Computed values

We ran r²SCAN+rVV10 on Hg7 Ru1 Te16 Tl16 [P1] and found that its unit cell volume is 1328 Å³ and its number of formula units Z is 1.